Compound & Space group & Functional & Remark & Result \\
\hline
FeB-type MnB & - & LDA & - & total magnetic moment 1.69 μB/formula unit \\
RbNi4(PO4)3 & Pnnm & r²SCAN+U & - & net magnetic moment 4.0 μB/formula unit \\
SrCu9Sn4 & I4/mcm & r2SCAN & - & magnetic moment 0.00 μB/formula unit \\
NaMnAsO4 & I-4 & HSE06 & another spin order may be lower & total magnetic moment 5.00 μB per formula unit \\
Ba3BiSnO4 & Aem2 & r2SCAN & - & total magnetic moment per formula unit 0.00 μB \\
Mn2CoPd & P4/mmm & LDA & - & M_tot per f.u. 8.90 μ_B \\
Ca2ZnO3 & Immm & r2SCAN & - & magnetic moment 0.00 μB/formula unit \\
Fe3Ga2Si4 & Cmcm & r2SCAN & - & total magnetic moment 0.00 μB per formula unit \\
NaAu4Hg & F-43m & r2SCAN & - & net moment per formula unit 0.00 μB \\
SrNi12Si6 & R-3m & PBE & - & total magnetic moment 0.00 μB per formula unit \\
FeGa2Al6 & P-62m & r2SCAN & - & total magnetic moment 0.00 μB per formula unit \\
Y4S3 & Cmmm & r2SCAN & - & net magnetic moment 0.00 μB/formula unit \\